Simulation summary

Crystal	Space group	Functional	Result
B₂CaIr₃	P6/mmm, No. 191	r2SCAN meta-GGA	field gradient Vzz (Ca) 4.80 ×10²¹ V/m²; field gradient's asymmetry (Ca) 0.00; quadrupole coupling size (Ca) 4.73 MHz; highest NQR line (Ca) 1.01 MHz; field gradient's asymmetry (B) 0.00
orthorhombic O₁₂Sc₂W₃	-	r2SCAN meta-GGA	field gradient Vzz (Sc) 0.46 ×10²¹ V/m²; field gradient's asymmetry (Sc) 0.31; quadrupole coupling size (Sc) 2.45 MHz; highest NQR line (Sc) 0.519 MHz
Hf₆RuSi₂	P-62m, No. 189	r2SCAN meta-GGA	field gradient Vzz (Ru) 16.8 ×10²¹ V/m²; field gradient's asymmetry (Ru) 0.00; quadrupole coupling size (Ru) 187 MHz; highest NQR line (Ru) 56.0 MHz; field gradient Vzz (Si) 2.66 ×10²¹ V/m²; field gradient's asymmetry (Si) 0.00
Cu₄Ga₃Mg₂	Cmce, No. 64	r2SCAN meta-GGA	field gradient Vzz (Mg) 0.93 ×10²¹ V/m²; field gradient's asymmetry (Mg) 0.53; quadrupole coupling size (Mg) 4.49 MHz; highest NQR line (Mg) 1.28 MHz
SrTe₂Y	R-3m, No. 166	r2SCAN+rVV10	field gradient Vzz (Sr) -0.52 ×10²¹ V/m²; field gradient's asymmetry (Sr) 0.00; quadrupole coupling size (Sr) 3.84 MHz; highest NQR line (Sr) 0.640 MHz; field gradient Vzz (Y) -0.33 ×10²¹ V/m²; field gradient's asymmetry (Y) 0.00
SrAgSb	P-62m	r2SCAN+rVV10	field gradient Vzz (Sr) 3.23 ×10²¹ V/m²; field gradient's asymmetry (Sr) 0.13; quadrupole coupling size (Sr) 23.8 MHz; highest NQR line (Sr) 3.96 MHz; field gradient Vzz (Ag) 1.82 ×10²¹ V/m²
Ag₃BaSb₂	P-3m1, No. 164	r2SCAN+rVV10	field gradient Vzz (Ba) -0.91 ×10²¹ V/m²; field gradient's asymmetry (Ba) 0.00; quadrupole coupling size (Ba) 5.17 MHz; highest NQR line (Ba) 2.59 MHz; field gradient Vzz (Sb) -4.61 ×10²¹ V/m²; field gradient's asymmetry (Sb) 0.00
Br₆NaRbZr	P-31c, No. 163	r2SCAN+rVV10	field gradient Vzz (Br) 14.4 ×10²¹ V/m²; field gradient's asymmetry (Br) 0.10; quadrupole coupling size (Br) 108 MHz; highest NQR line (Br) 53.8 MHz